Calculated properties

* MoS2 (P63/mmc), Zr migration by the interstitial mechanism, bulk 2H, charge +2, unpaired electrons: 2: r2SCAN (remark: r2SCAN's barrier changed by -0.22 eV from the smaller supercell to the larger, so it may not be converged in the cell's size; The lowest form's or the saddle's largest moves, in the smaller cell and then in HSE06, add up to over 0.8 Å, so HSE06's value is less sure) migration barrier (within the (0 0 1) plane) 1.17 eV
* AlZnPd₄Zr₂ (#164): r2SCAN elastic constant (C11) 227 GPa, elastic constant (C12) 131 GPa, elastic constant (C13) 108 GPa, elastic constant (C33) 248 GPa, elastic constant (C44) 39.9 GPa, elastic constant (C14) 4.5 GPa
* Na3CrTi2Te6 (C2/m): r²SCAN+rVV10 nearest neighbours (Cr–Te) 2.78 Å, nearest neighbours (Ti–Te) 2.82 Å, nearest neighbours (Na–Te) 3.14 Å
* InAuHo (#189): r2SCAN electrons per atom (filled shells, In 5p) 2.4, band centre from the Fermi level (filled shells, In 5p) -2.88 eV
* CdCu₂GeTe₂Se₂ (#5): PBEsol bulk modulus 59 GPa
* Ag3In2GaO6 (C2/m): HSE06 calculated band gap 1.7 eV
* Sr4PdBi2Sb2 (C2/m): r²SCAN+rVV10 interband ε2 (0.5 eV) 4.8, interband ε2 (0.75 eV) 8.9, interband ε2 (1 eV) 11, interband ε2 (1.25 eV) 22, interband ε2 (1.5 eV) 20, interband ε2 (2 eV) 17
* amorphous Zr76Sc24 oxide: r²SCAN+rVV10 (remark: a learned potential made the glass) density 5.202 g/cm³, Young's modulus 144.071 GPa, mean coordination of the cations 6.407, mean bond length 2.129 Å, formation energy -3.698 eV/atom
* ZrBi (Cmcm): r²SCAN+rVV10 mean energy of a set of vacancies 1.99 eV
* K2Cd2OSe2 (C2/m): sX-LDA volume 24 Å³ per atom
* CaSe₂O₅ (#61), substitutional S on the O site, site 8c at 0.24 0.13 0.77: HSE06 transition level above valence band (+2/0) 0.90 eV, transition level below conduction band (+2/0) 4.00 eV
* C8H20AuF6N4P (C2/m): HSE06+D3 (remark: doubtful) mean electron mass 1.90 electron masses